Calculated properties

When InN2TiW (space group P4mm, no. 99) is calculated with r²SCAN, the total spin moment is 0.00 μB/formula unit.
We ran MGGAC on Pu4Sb3P (space group Pm-3m) (remark: another spin order may be lower) and found that its total spin moment is 19.92 μB/formula unit.
We ran r²SCAN on NdNi4Si4Sm (space group P4/mmm, no. 123) (remark: 4f moments left out) and found that its total spin moment is 0.00 μB/formula unit.
We ran r2SCAN+rVV10 on FeMn7Ni8 (space group Fmmm, no. 69) (remark: another spin order may be lower) and found that its total spin moment is 37.16 μB/formula unit.
When GaMgSc3 (space group Cmcm, no. 63) is calculated with r²SCAN, the total spin moment is 0.83 μB/formula unit.
When orthorhombic YFeO3 (space group Pnma) is calculated with r²SCAN, the total spin moment is 0.00 μB/formula unit.
When CrLaO6Ru (space group P-1, no. 2) is calculated with r2SCAN+U, the total spin moment is 0.00 μB/formula unit.
We ran r²SCAN on Ta2Co3Rh3 (space group Pmmm) and found that its total spin moment is 3.41 μB/formula unit.
We ran GGA-PBE on Ca8Ni (space group Fm-3m, no. 225) and found that its total spin moment is 0.00 μB/formula unit.
We ran r2SCAN+D4 on AuSbTe (space group Pc) and found that its total spin moment is 0.00 μB/formula unit.
When AlNb14Ti (space group P4/mmm, no. 123) is calculated with r²SCAN, the total spin moment is 0.00 μB/formula unit.
We ran r2SCAN+rVV10 on Ga2Ge2AsTe (space group P-3m1) and found that its total spin moment is 0.00 μB/formula unit.
When Co6Fe7Ni (space group P2/m, no. 10) is calculated with r²SCAN (remark: another spin order may be lower), the total spin moment is 32.76 μB/formula unit.
We ran r²SCAN on O5Ru2 (space group Pbam, no. 55) and found that its total spin moment is 0.00 μB/formula unit.
We ran r2SCAN+rVV10 on Ge7HoRh3 (space group R-3c, no. 167) (remark: 4f moments left out) and found that its total spin moment is 0.00 μB/formula unit.
When BaBiKO6W (space group P21/m, no. 11) is calculated with r²SCAN, the total spin moment is 0.00 μB/formula unit.